Calculated properties

Within r²SCAN+D3, amorphous GeAsSe (atomic ratio Ge:As:Se = 36:14:50) (remark: a learned potential made the glass) is found to have a formation energy of -0.111 eV/atom. Within r²SCAN+D3, amorphous SiAsSeS (atomic ratio Si:As:Se:S = 10:46:22.4:21.6) (remark: a learned potential made the glass) is found to have a formation energy of -0.139 eV/atom.